DFT results

Within r²SCAN, Sn$_2$Ni$_9$Ti [#123] is found to have a Ti 3d PDOS at E$_F$ (states/eV/Ti atom) of 0.10, a Ni 3d PDOS at E$_F$ (states/eV/Ni atom) of 0.45, a Sn 5s PDOS at E$_F$ (states/eV/Sn atom) of 0.022 and a Sn 5p PDOS at E$_F$ (states/eV/Sn atom) of 0.14. Within r²SCAN, a ZnAg$_2$SiO$_4$(010) slab [#7] (outermost layer O, subsurface AgZnO, from the bulk band edges) is found to have a surface IP of 6.09 eV.